Calculated properties

Compound & Symmetry & System & Functional & Remark & Result \\
\hline
ordered Cs₀.₅Rb₁.₅CuP & No. 6 & - & r²SCAN + spin-orbit coupling & - & spin-orbit-induced spin splitting in the valence band 0.00 meV; conduction-band spin splitting 0.00 meV \\
Ni(NH₃)₄(SCN)₂ & No. 12 & - & r²SCAN+rVV10 shifted to the HSE06 gap & - & E_onset (direct absorption, α = 1/μm) 5.32 eV; computed absorption edge offset above Eg 0.22 eV; E_onset (direct absorption, α = 10/μm) 6.15 eV; direct absorption coefficient at 589 nm 0.00 per μm; ideal solar cell efficiency η (thickness L = 0.5 μm, direct absorption) 0.0 % \\
Hg₂Mg₂CsAs₃ & No. 115 & - & r²SCAN+rVV10 & - & VB1–VB2 splitting 0.00 eV \\
NaAuI₄O₁₂ & No. 1 & - & DFT (r2SCAN) & - & average partial charge on sodium by Bader partitioning 0.92 e; average partial charge on gold by Bader partitioning 1.29 e; average partial charge on iodine by Bader partitioning 2.68 e; average partial charge on oxygen by Bader partitioning -1.08 e \\
CsRbAgP & Ama2 & - & hybrid DFT (HSE06) & - & computed Eg 1.73 eV \\
Cs2PbI3Br & I4mm & - & r²SCAN+rVV10 & - & nearest-neighbour Pb–Br distance 2.94 Å; nearest-neighbour Pb–I distance 3.12 Å; nearest-neighbour Cs–Br distance 3.54 Å; nearest-neighbour Cs–I distance 3.69 Å \\
MgErTlBr₆ & No. 163 & - & r²SCAN+rVV10 & - & bromine electric field gradient (Vzz) -10.7 ×10²¹ V/m²; asymmetry parameter of the electric field gradient at Br 0.07; magnitude of the Br quadrupole coupling constant 80.2 MHz; highest ν_NQR(Br) 40.1 MHz \\
Y2P4O13 & C2221 & (010) surface, ending in 2 O over P2O2 & DFT (r2SCAN) & - & E_surf 0.90 J m-2 \\
Sc4Mg3Zr & P4/mmm & - & DFT (r2SCAN) & - & K0 55 GPa \\
chromic anhydride & No. 62 & - & r²SCAN+rVV10 & - & C11 66.1 GPa; C12 12.7 GPa; C13 10.7 GPa; C22 33.9 GPa; C23 10.5 GPa; C33 22.5 GPa \\
SnGa₄Sb₂Se & No. 121 & - & hybrid DFT (HSE06) & - & computed direct band gap 0.67 eV \\
non-crystalline 69.5SiO₂-19.8Al₂O₃-10.8CaO (mol%) & - & - & r²SCAN+rVV10 & a learned potential made the glass; this method failed its lab check; its conductivities tend to be low & κAF at 600 K 1.14 W/m·K \\
RuMnSrGe₂ & No. 119 & - & DFT (r2SCAN) & - & fractional change in magnetic moment per fractional change in volume 0.56; inverse volume compressibility 74.5 GPa \\
VTiO₄ & No. 109 & start: r²SCAN+U & DFT (r²SCAN+U) & - & energy gap Eg of the r²SCAN+U calculation used as input to G₀W₀ 0.73 eV \\
magnesium ditantalate & No. 150 & holes & r²SCAN + spin-orbit coupling & - & Seebeck coefficient at 600 K and a carrier concentration of 1e+18 cm⁻³ 836 μV K⁻¹; Seebeck coefficient at 600 K and a carrier concentration of 1e+19 cm⁻³ 637 μV K⁻¹; Seebeck coefficient at 600 K and a carrier concentration of 1e+20 cm⁻³ 439 μV K⁻¹; Seebeck coefficient at 600 K and a carrier concentration of 1e+21 cm⁻³ 240 μV K⁻¹ \\
SnCrF₄ & No. 15 & for T = 300 K & r²SCAN+U & - & median group velocity of heat-carrying phonons along the direction of lowest thermal conductivity 1.2 km/s; median relaxation time of heat-carrying phonons along the lowest-κ direction 4.2 ps \\
InRh₈ (100) & No. 139 & 8.1 Å thick & r²SCAN+rVV10 & doubtful: it includes the strain energy of another functional's geometry & E_surf 2.75 J m-2 \\
Co₇Fe & No. 225 & - & DFT (r2SCAN) & the crystal is unstable & exothermicity of reaction with solid S 1.08 eV per S atom \\
ordered Na₃AlAs₀.₅P₁.₅ & No. 8 & - & HSEsol & doubtful: it includes the strain energy of another functional's geometry & energy of mixing ΔE_mix (reference states: Na₃AlAs₂ and Na₃AlP₂, both in space group Ibam) 0.787 meV atom⁻¹ \\
Ru₃La₄C₅ & No. 12 & - & DFT (r2SCAN) & - & imaginary part of the interband dielectric function at 3 eV 11; imaginary part of the interband dielectric function at 5 eV 6.7 \\
AgHgS & C2/m & - & hybrid DFT (HSE06) & - & computed Eg 1.71 eV \\
Bi₂Ti & No. 70 & - & DFT (r2SCAN) & - & crystal density 10.61 g cm⁻³; formation energy with respect to competing phases 3 meV atom⁻¹; cohesive energy (E_coh) 3.24 eV atom⁻¹; Fermi-level density of states 0.40 per eV per atom \\
neptunium monocarbide & No. 166 & - & DFT (r2SCAN) & - & DOS at EF with SOC 0.88 per eV per atom \\
vacancy-ordered layered perovskite caesium bismuth bromide (101̄0) & - & outermost layer 2 Br, subsurface CsBiBr, 2 Br and CsBiBr and, on the other side, outermost layer CsBr, subsurface 2 Br & r²SCAN+rVV10 & - & mean surface energy γ 0.18 J m-2; azimuthally averaged mean surface stress (tensile > 0) 0.1 N/m \\